Calculated properties

PBEsol with the coupling to phonons run on ScCoB4 (Pbam) finished: Sommerfeld coefficient = 6.18 mJ/(mol K²)
PBEsol with the coupling to phonons run on MoTc4Si3 (I4/mcm) finished: Sommerfeld coefficient = 34.67 mJ/(mol K²)